Calculated properties

TiWMoNi (F-43m, No. 216) by PBE => unit cell volume (Z = 4) 235.8 Å³, volume per atom 14.74 Å³
CsLaO2 (R3m, No. 160) by LDA => unit cell volume (hexagonal axes, 12 atoms) 238.9 Å³, volume per atom 19.91 Å³
Pb4CdS4Se (R3m, No. 160) by HSE06 => unit cell volume (hexagonal axes) 773.4 Å³, number of formula units Z 3
BaSrBiSbO6 (F-43m, No. 216) by r2SCAN => unit cell volume 620.3 Å³, number of formula units Z 4
CrAu14Sn (Amm2, No. 38) by r2SCAN => unit cell volume 567.7 Å³, number of atoms in the cell 32
Ba2SbNbO6 (P4/mmm, No. 123) by PBE => unit cell volume 158.3 Å³, number of formula units Z 1
SmNbO4 (C2/c) by PBEsol => unit cell volume (Z = 4) 304.6 Å³
Ti4Zn2O (C2/m, No. 12) by PBEsol => unit cell volume 193.5 Å³, number of formula units Z 2